Within r2SCAN+rVV10 with HSE06 band edges, P63/mmc Ta4AlC3(0001) on Fm-3m CaF2(110) (remark: this method failed a lab check: a barrier's change between two metals on one substrate) is found to have an electron barrier of 2.14 eV and a hole barrier of 7.35 eV.
The (100) face of C16 Al2Cu (top layer a half-occupied layer of Cu, then Al) was studied in DFT (r2SCAN), where its work function equals 4.3 eV.
Within DFT (r2SCAN), V2Ni (Cmmm) is found to have a density of 7.28 g/cm³, a cohesive energy of 4.85 eV/atom and a states at Fermi level of 0.836 per eV per atom.
Within DFT (r2SCAN), the (001) face of tetragonal Co2CaGeSi (I4mm) (top layer a half-occupied layer of Ca, then Ge) is found to have a work function of 2.1 eV.
rhombohedral SnPd2Ca (R-3m) (+4.5% axial strain in the [1-100] direction) was studied in WC, where its density of states within about 0.2 eV of the Fermi level equals 0.504 states/eV per atom and its mean Fermi velocity equals 6.965 10⁵ m/s.
tetragonal CoSc2Mg2 (I4/mmm) was studied in BEEF-vdW, where its energy of formation equals -0.2 eV per atom.
Within r2SCAN and HSE06, rhombohedral RuBiF6 (R-3) is found to have a static permittivity of 9.
In experiments on unstrained SnPbS2 (Pnma), the optical gap is 1.05 eV. Within TASK, orthorhombic SnPbS2 (Amm2) ((001)-plane biaxial strain: -1%) is found to have a calculated band gap of 1.0 eV.
orthorhombic Al2TaSc (Pmmm) was studied in DFT (r2SCAN), where its plasma frequency equals 4.02 eV, its rms Fermi velocity equals 4.62 ×10⁵ m/s, its resistivity times mean free path equals 15.3 ×10⁻¹⁶ Ω m², its lowest plasma frequency equals 3.85 eV, its highest plasma frequency equals 4.24 eV and its resistivity times mean free path along best axis equals 15.0 ×10⁻¹⁶ Ω m².
Within DFT (r2SCAN), tetragonal AlPdBaSi2 (I-4m2) is found to have a bulk modulus of 82 GPa.
Within r2SCAN+rVV10, Cs2NaCuCl6 (Fm-3m) is found to have a calculated band gap of 0.5 eV.
CdZn2HgSe3Te (Cc) was studied in SCAN0 (remark: doubtful: it includes the strain energy of another functional's geometry), where its energy relative to the Cm order with 67% unlike pairs equals 7.532 meV/atom.
rhombohedral CrAuS2 (R-3m) was studied in DFT (r2SCAN), where its mean electron mass equals 0.65 electron masses.
Within r2SCAN+rVV10 and r2SCAN, tetragonal In4CuAg3Te8 (P-4) is found to have an elastic constant (C16) of 0.1 GPa.
Ru(0001) on MgF2(110) (rutile structure) was studied in r2SCAN+rVV10, where its spacing equals 2.16 Å.
monoclinic TiPd2O6 (P2_1/m) (temperature: 300) was studied in Boltzmann equation in the hybrid HSE06, where its mean lattice thermal conductivity at 300 K by the Boltzmann equation in HSE06 equals 23.08 W/(m K), its lattice thermal conductivity in its worst direction at 300 K by the Boltzmann equation in HSE06 equals 8.21 W/(m K), its ratio of the best direction's lattice thermal conductivity to the worst's at 300 K by the Boltzmann equation in HSE06 equals 5.54, its mean width of the phonons, as a share of their frequency, at 300 K by the Boltzmann equation in HSE06 equals 1.59 % and its share of the lattice thermal conductivity that is tunnelling between modes at 300 K by the Boltzmann equation in HSE06 equals 1.98 %.
orthorhombic Pt3Na2Te4 (Fmmm) was studied in DFT (r2SCAN), where its density of states within about 0.2 eV of the Fermi level equals 0.177 states/eV per atom.
Within DFT (r2SCAN), monoclinic Au4Cu3Ni2 (C2/m) is found to have a mean Bader basin volume (Ni) of 11.1 Å³, a mean Bader basin volume (Cu) of 11.0 Å³ and a mean Bader basin volume (Au) of 17.6 Å³.
tetragonal ZrScN2 (P4/mmm) was studied in r2SCAN, from the Fermi surface, where its mean plasma frequency equals 6.53 eV.
Within r2SCAN+rVV10 shifted to the HSE06 gap, orthorhombic AlKRb2P2 (Ibam) is found to have a calculated onset above band gap of 0.50 eV, an onset of direct absorption at 10 per μm of 2.62 eV, a direct absorption at 589 nm of 0.51 per μm and an efficiency of an ideal solar cell 0.5 μm thick by direct absorption of 14.5 %.
Na2HgSe2 (I4/mmm) was studied in r2SCAN+rVV10, where its mean electron mass equals 0.31 electron masses.
monoclinic ordered Rb1.5K0.5AgSb (Pm) was studied in r2SCAN+rVV10, where its field gradient Vzz (K) equals -0.70 ×10²¹ V/m², its field gradient's asymmetry (K) equals 0.88, its quadrupole coupling size (K) equals 1.02 MHz, its highest NQR line (K) equals 0.574 MHz, its field gradient Vzz (Ag) equals -18.9 ×10²¹ V/m² and its field gradient's asymmetry (Ag) equals 0.10.
Within DFT (r2SCAN), KIrZnH6 (P312) is found to have a field gradient Vzz (K) of -2.36 ×10²¹ V/m², a field gradient's asymmetry (K) of 0.00, a quadrupole coupling size (K) of 3.44 MHz, a highest NQR line (K) of 1.72 MHz, a field gradient Vzz (Zn) of 11.2 ×10²¹ V/m² and a field gradient's asymmetry (Zn) of 0.00.
Within DFT (r2SCAN), rhombohedral ZnSnB2O6 (R-3) (T = 300 K) is found to have a frequency below which heat is carried in 100 nm grains (50%) of 107 cm-1 and a frequency below which heat is carried in 100 nm grains (90%) of 285 cm-1.
monoclinic NpKCs2O4 (P2/m) was studied in DFT (r2SCAN), where its hole mass (along b) equals 4.3 m_e.
tetragonal PtRhMnHf (I-4m2) was studied in r2SCAN + spin-orbit coupling, where its spin magnetisation equals 0.86 T.
triclinic TaInF6 (P1) was studied in hybrid DFT (HSE06), where its electronic permittivity equals 2.58, its refractive index equals 1.61, its birefringence equals 0.026, its reflectance below the gap equals 0.054 and its electronic polarisability equals 10.7 Å³ per formula unit.
Ba3GeSe4 (Pm) was studied in r2SCAN+rVV10, where its energy above hull equals 123 meV/atom, its cohesive energy equals 4.47 eV/atom and its density equals 5.02 g/cm³.
Within r2SCAN with HSE06 band edges, an aluminum-on-nitrogen antisite defect in monoclinic Al7YN8 (Cm) (site 2a: 0.7 0 0.01) is found to have an emission width at 300 K (hole capture at charge 0) of 0.51 eV.
Within DFT (r2SCAN), VO(PO4) (P21/c) is found to have an electron density of states mass of 2.9 m_e, an effective density of conduction states at 300 K of 1.2e+20 per cm³, a distance to the next conduction band of 0.09 eV, a hole mass of 3.1 m_e, a hole density of states mass of 5.1 m_e and an effective density of valence states at 300 K of 2.9e+20 per cm³.
Ir3In2Sn2 (C2/m) was studied in DFT (r2SCAN), where its states at the Fermi level per eV per atom of its element (Ir 5d) equals 0.82, its states at the Fermi level per eV per atom of its element (In 5s) equals 0.11, its states at the Fermi level per eV per atom of its element (In 5p) equals 0.27, its states at the Fermi level per eV per atom of its element (Sn 5s) equals 0.061 and its states at the Fermi level per eV per atom of its element (Sn 5p) equals 0.37.
Gold at a substitutional site in fcc Fe (on 1 of 27 sublattice sites) was studied in AM05 (remark: doubtful: it includes the strain energy of another functional's geometry), where its substitution energy equals 0.4 eV.